Simulation summary

crystal & symmetry & system & functional & result \\
\hline
CaBi2 & Cmcm & - & ab initio molecular dynamics (r2SCAN+rVV10, at a learned potential's melting point) & heat of fusion by ab initio dynamics 43.2 kJ/mol; change of volume on melting 8.3 %; volume of the crystal at the calculated melting point, by ab initio dynamics 32.52 Å³ per atom; density of the melt at the calculated melting point, by ab initio dynamics 7.19 g/cm³; density of states at the Fermi level of the melt at the calculated melting point, by ab initio dynamics 0.46 per eV and atom \\
Rh$_{2}$ScSn$_{2}$ & Pmmn & - & ab initio molecular dynamics (r2SCAN, at a learned potential's melting point) & heat of fusion by ab initio dynamics 114.5 kJ/mol; change of volume on melting 2.2 %; volume of the crystal at the calculated melting point, by ab initio dynamics 20.11 Å³ per atom; density of the melt at the calculated melting point, by ab initio dynamics 7.89 g/cm³; mean diffusion coefficient of the melt's atoms at the calculated melting point, by ab initio dynamics 0.6 10⁻⁵ cm²/s; density of states at the Fermi level of the melt at the calculated melting point, by ab initio dynamics 0.54 per eV and atom \\
Heusler Ni2ZrIn & Fm-3m & - & ab initio molecular dynamics (r2SCAN, at a learned potential's melting point) & heat of fusion by ab initio dynamics 98.8 kJ/mol; change of volume on melting 8.1 %; volume of the crystal at the calculated melting point, by ab initio dynamics 16.32 Å³ per atom; density of the melt at the calculated melting point, by ab initio dynamics 7.61 g/cm³; density of states at the Fermi level of the melt at the calculated melting point, by ab initio dynamics 0.72 per eV and atom \\
Ca13Al14 & C2/m & - & ab initio molecular dynamics (r2SCAN+rVV10, at a learned potential's melting point) & heat of fusion by ab initio dynamics 410 kJ/mol; change of volume on melting 7.2 %; volume of the crystal at the calculated melting point, by ab initio dynamics 27.28 Å³ per atom; density of the melt at the calculated melting point, by ab initio dynamics 1.89 g/cm³; density of states at the Fermi level of the melt at the calculated melting point, by ab initio dynamics 0.57 per eV and atom \\
ZrSi4 & Cmcm & temperature: melting, phases: both & ab initio molecular dynamics (r2SCAN, at a learned potential's melting point) & heat of fusion by ab initio dynamics 116.0 kJ/mol; change of volume on melting -4.0 %; density of the melt at the calculated melting point, by ab initio dynamics 3.74 g/cm³; mean diffusion coefficient of the melt's atoms at the calculated melting point, by ab initio dynamics 2.0 10⁻⁵ cm²/s; density of states at the Fermi level of the melt at the calculated melting point, by ab initio dynamics 0.45 per eV and atom; volume of the crystal at the calculated melting point, by ab initio dynamics 18.84 Å³ per atom \\
BaIn4 & I4/mmm & - & ab initio molecular dynamics (r2SCAN, at a learned potential's melting point) & heat of fusion by ab initio dynamics 90.5 kJ/mol; change of volume on melting 7.9 %; volume of the crystal at the calculated melting point, by ab initio dynamics 32.64 Å³ per atom; density of the melt at the calculated melting point, by ab initio dynamics 5.63 g/cm³; mean diffusion coefficient of the melt's atoms at the calculated melting point, by ab initio dynamics 2.9 10⁻⁵ cm²/s; density of states at the Fermi level of the melt at the calculated melting point, by ab initio dynamics 0.54 per eV and atom \\
NdZn11 & I41/amd & - & ab initio molecular dynamics (r2SCAN, at a learned potential's melting point) & heat of fusion by ab initio dynamics 178 kJ/mol; change of volume on melting 7.7 %; volume of the crystal at the calculated melting point, by ab initio dynamics 16.72 Å³ per atom; density of the melt at the calculated melting point, by ab initio dynamics 6.63 g/cm³; mean diffusion coefficient of the melt's atoms at the calculated melting point, by ab initio dynamics 1.7 10⁻⁵ cm²/s; density of states at the Fermi level of the melt at the calculated melting point, by ab initio dynamics 0.33 per eV and atom \\
Tm5RuIn4 & P4/mmm & - & ab initio molecular dynamics (r2SCAN, at a learned potential's melting point) & heat of fusion by ab initio dynamics 189 kJ/mol; change of volume on melting 7.8 %; volume of the crystal at the calculated melting point, by ab initio dynamics 25.17 Å³ per atom; density of the melt at the calculated melting point, by ab initio dynamics 8.60 g/cm³; mean diffusion coefficient of the melt's atoms at the calculated melting point, by ab initio dynamics 0.4 10⁻⁵ cm²/s; density of states at the Fermi level of the melt at the calculated melting point, by ab initio dynamics 0.68 per eV and atom \\
AuBiCa & P6$_{3}$mc & - & ab initio molecular dynamics (r2SCAN, at a learned potential's melting point) & heat of fusion by ab initio dynamics 51.9 kJ/mol; change of volume on melting 5.5 %; volume of the crystal at the calculated melting point, by ab initio dynamics 28.72 Å³ per atom; density of the melt at the calculated melting point, by ab initio dynamics 8.15 g/cm³; density of states at the Fermi level of the melt at the calculated melting point, by ab initio dynamics 0.38 per eV and atom \\
BaCd & Pm$\bar{3}$m & - & ab initio molecular dynamics (r2SCAN, at a learned potential's melting point) & heat of fusion by ab initio dynamics 25.2 kJ/mol; change of volume on melting 8.6 %; volume of the crystal at the calculated melting point, by ab initio dynamics 40.64 Å³ per atom; density of the melt at the calculated melting point, by ab initio dynamics 4.70 g/cm³; mean diffusion coefficient of the melt's atoms at the calculated melting point, by ab initio dynamics 1.8 10⁻⁵ cm²/s; density of states at the Fermi level of the melt at the calculated melting point, by ab initio dynamics 1 per eV and atom \\
HfRh4In3 & I4/mmm & - & ab initio molecular dynamics (r2SCAN, at a learned potential's melting point) & heat of fusion by ab initio dynamics 258.4 kJ/mol; change of volume on melting 11.7 %; volume of the crystal at the calculated melting point, by ab initio dynamics 17.67 Å³ per atom; density of the melt at the calculated melting point, by ab initio dynamics 9.83 g/cm³; mean diffusion coefficient of the melt's atoms at the calculated melting point, by ab initio dynamics 1.7 10⁻⁵ cm²/s; density of states at the Fermi level of the melt at the calculated melting point, by ab initio dynamics 0.63 per eV and atom \\
BaPtGe & P213 & - & ab initio molecular dynamics (r2SCAN, at a learned potential's melting point) & heat of fusion by ab initio dynamics 104.1 kJ/mol; change of volume on melting 12.0 %; volume of the crystal at the calculated melting point, by ab initio dynamics 27.70 Å³ per atom; density of the melt at the calculated melting point, by ab initio dynamics 7.23 g/cm³; mean diffusion coefficient of the melt's atoms at the calculated melting point, by ab initio dynamics 1.8 10⁻⁵ cm²/s; density of states at the Fermi level of the melt at the calculated melting point, by ab initio dynamics 0.51 per eV and atom \\
CaGe$_{3}$Pd & I4mm & - & ab initio molecular dynamics (r2SCAN, at a learned potential's melting point) & heat of fusion by ab initio dynamics 89.5 kJ/mol; change of volume on melting 6.4 %; volume of the crystal at the calculated melting point, by ab initio dynamics 20.79 Å³ per atom; density of the melt at the calculated melting point, by ab initio dynamics 5.47 g/cm³; mean diffusion coefficient of the melt's atoms at the calculated melting point, by ab initio dynamics 1.5 10⁻⁵ cm²/s; density of states at the Fermi level of the melt at the calculated melting point, by ab initio dynamics 0.39 per eV and atom \\
DyPdSb & P6$_{3}$mc & - & ab initio molecular dynamics (r2SCAN, at a learned potential's melting point) & heat of fusion by ab initio dynamics 93.9 kJ/mol; change of volume on melting 7.8 %; volume of the crystal at the calculated melting point, by ab initio dynamics 24.56 Å³ per atom; density of the melt at the calculated melting point, by ab initio dynamics 8.17 g/cm³; mean diffusion coefficient of the melt's atoms at the calculated melting point, by ab initio dynamics 2.8 10⁻⁵ cm²/s; density of states at the Fermi level of the melt at the calculated melting point, by ab initio dynamics 0.45 per eV and atom \\
Bi$_{5}$La$_{8}$Pb & I$\bar{4}$ & - & ab initio molecular dynamics (r2SCAN+rVV10, at a learned potential's melting point) & heat of fusion by ab initio dynamics 340 kJ/mol; change of volume on melting 4.9 %; volume of the crystal at the calculated melting point, by ab initio dynamics 36.93 Å³ per atom; density of the melt at the calculated melting point, by ab initio dynamics 7.24 g/cm³; mean diffusion coefficient of the melt's atoms at the calculated melting point, by ab initio dynamics 1.0 10⁻⁵ cm²/s; density of states at the Fermi level of the melt at the calculated melting point, by ab initio dynamics 0.80 per eV and atom \\
Ge$_{3}$Hf$_{5}$ & P6$_{3}$/mcm & - & ab initio molecular dynamics (r2SCAN, at a learned potential's melting point) & heat of fusion by ab initio dynamics 320.8 kJ/mol; change of volume on melting 7.2 %; volume of the crystal at the calculated melting point, by ab initio dynamics 20.74 Å³ per atom; density of the melt at the calculated melting point, by ab initio dynamics 10.36 g/cm³; mean diffusion coefficient of the melt's atoms at the calculated melting point, by ab initio dynamics 2.0 10⁻⁵ cm²/s; density of states at the Fermi level of the melt at the calculated melting point, by ab initio dynamics 0.79 per eV and atom \\
LaRuSi2 & P21/m & - & ab initio molecular dynamics (r2SCAN, at a learned potential's melting point) & heat of fusion by ab initio dynamics 149.2 kJ/mol; change of volume on melting 7.8 %; volume of the crystal at the calculated melting point, by ab initio dynamics 20.48 Å³ per atom; density of the melt at the calculated melting point, by ab initio dynamics 5.57 g/cm³; mean diffusion coefficient of the melt's atoms at the calculated melting point, by ab initio dynamics 2.3 10⁻⁵ cm²/s; density of states at the Fermi level of the melt at the calculated melting point, by ab initio dynamics 0.61 per eV and atom \\
BaGa$_{4}$ & I4/mmm & - & ab initio molecular dynamics (r2SCAN, at a learned potential's melting point) & heat of fusion by ab initio dynamics 114.5 kJ/mol; change of volume on melting 14.4 %; volume of the crystal at the calculated melting point, by ab initio dynamics 24.60 Å³ per atom; density of the melt at the calculated melting point, by ab initio dynamics 4.91 g/cm³; mean diffusion coefficient of the melt's atoms at the calculated melting point, by ab initio dynamics 3.5 10⁻⁵ cm²/s; density of states at the Fermi level of the melt at the calculated melting point, by ab initio dynamics 0.48 per eV and atom \\
rocksalt NZr & Fm$\bar{3}$m & temperature: melting, phases: both & ab initio molecular dynamics (r2SCAN, at a learned potential's melting point) & heat of fusion by ab initio dynamics 133.4 kJ/mol; change of volume on melting by ab initio dynamics 26.8 %; density of the melt at the calculated melting point, by ab initio dynamics 5.04 g/cm³; density of states at the Fermi level of the melt at the calculated melting point, by ab initio dynamics 0.47 per eV and atom; volume of the crystal at the calculated melting point, by ab initio dynamics 13.66 Å³ per atom \\
SrAu3Al4 & P4/mmm & - & ab initio molecular dynamics (r2SCAN, at a learned potential's melting point) & heat of fusion by ab initio dynamics 167.2 kJ/mol; change of volume on melting 4.3 %; volume of the crystal at the calculated melting point, by ab initio dynamics 21.37 Å³ per atom; density of the melt at the calculated melting point, by ab initio dynamics 7.32 g/cm³; density of states at the Fermi level of the melt at the calculated melting point, by ab initio dynamics 0.37 per eV and atom \\
AuDyGe & P6$_{3}$mc & - & ab initio molecular dynamics (r2SCAN, at a learned potential's melting point) & heat of fusion by ab initio dynamics 87.3 kJ/mol; change of volume on melting 6.8 %; volume of the crystal at the calculated melting point, by ab initio dynamics 22.50 Å³ per atom; density of the melt at the calculated melting point, by ab initio dynamics 9.96 g/cm³; mean diffusion coefficient of the melt's atoms at the calculated melting point, by ab initio dynamics 1.7 10⁻⁵ cm²/s; density of states at the Fermi level of the melt at the calculated melting point, by ab initio dynamics 0.48 per eV and atom \\
Ge$_{5}$Ir$_{3}$Sm$_{2}$ & Ibam & - & ab initio molecular dynamics (r2SCAN, at a learned potential's melting point) & heat of fusion by ab initio dynamics 348 kJ/mol; change of volume on melting 10.4 %; volume of the crystal at the calculated melting point, by ab initio dynamics 19.38 Å³ per atom; density of the melt at the calculated melting point, by ab initio dynamics 9.63 g/cm³; mean diffusion coefficient of the melt's atoms at the calculated melting point, by ab initio dynamics 1.9 10⁻⁵ cm²/s; density of states at the Fermi level of the melt at the calculated melting point, by ab initio dynamics 0.51 per eV and atom \\
Hf$_{3}$MoZn$_{2}$ & Cmmm & - & ab initio molecular dynamics (r2SCAN, at a learned potential's melting point) & heat of fusion by ab initio dynamics 157.8 kJ/mol; change of volume on melting 4.2 %; volume of the crystal at the calculated melting point, by ab initio dynamics 18.91 Å³ per atom; density of the melt at the calculated melting point, by ab initio dynamics 10.71 g/cm³; mean diffusion coefficient of the melt's atoms at the calculated melting point, by ab initio dynamics 0.6 10⁻⁵ cm²/s; density of states at the Fermi level of the melt at the calculated melting point, by ab initio dynamics 0.82 per eV and atom \\
BaTl$_{2}$Y & P4/mmm & - & ab initio molecular dynamics (r2SCAN, at a learned potential's melting point) & heat of fusion by ab initio dynamics 69.2 kJ/mol; change of volume on melting 11.2 %; volume of the crystal at the calculated melting point, by ab initio dynamics 34.48 Å³ per atom; density of the melt at the calculated melting point, by ab initio dynamics 6.87 g/cm³; mean diffusion coefficient of the melt's atoms at the calculated melting point, by ab initio dynamics 1.0 10⁻⁵ cm²/s; density of states at the Fermi level of the melt at the calculated melting point, by ab initio dynamics 0.80 per eV and atom \\